formula	symmetry	method	average electron effective mass [m₀]
RbK2AlSb2	Ibam	r2SCAN+rVV10	0.21
Ce2AcCuN4	Cmcm	r2SCAN	9.60